DFT results

Task: estimate the r2SCAN+rVV10 result for CsPdS in C2/m.
Answer: electrons per atom (filled shells, Cs 5p) 6.0, band centre from the Fermi level (filled shells, Cs 5p) -9.35 eV, electrons per atom (filled shells, Pd 4d) 9.2, band centre from the Fermi level (filled shells, Pd 4d) -2.76 eV, electrons per atom (filled shells, S 3p) 4.8 and band centre from the Fermi level (filled shells, S 3p) -3.39 eV

Task: estimate the DFT-r2SCAN result for Ca<sub>2</sub>Rh<sub>2</sub>In in #15.
Answer: width of hyperbolic range 0.00 eV and mean interband ε2 from 800 to 2500 nm 29

Task: estimate the DFT-PBEsol result for FrLuSe<sub>2</sub> in #166 (+0.8% biaxial strain in the (10-10) plane).
Answer: lowest optical phonon at the zone centre (negative if imaginary) 42.90 cm⁻¹, mean electronic relative permittivity 6.226 and long-wavelength refractive index (mean over directions) 2.495

Task: estimate the DFT-r2SCAN result for Mn2PdPt9 in P4/mmm.
Answer: states at the Fermi level 0.78 per eV per atom

Task: estimate the DFT-PBEsol result for Ni<sub>5</sub>Pd in #123 (spins ferromagnetic).
Answer: volume 11 Å³ per atom

Task: estimate the DFT-r2SCAN result for FeAl in #11.
Answer: lead of the best altermagnetic order over the best other -207.2 meV per magnetic atom

Task: estimate the r2SCAN+U shifted to the HSE06 gap result for GeWF<sub>6</sub> in #148.
Answer: calculated onset above band gap 1.04 eV, onset of direct absorption at 10 per μm 4.03 eV, direct absorption at 589 nm 0.26 per μm and efficiency of an ideal solar cell 0.5 μm thick by direct absorption 2.7 %

Task: estimate the DFT-r2SCAN result for Lu3GeS2 in P-3m1.
Answer: calculated band gap 0.0 eV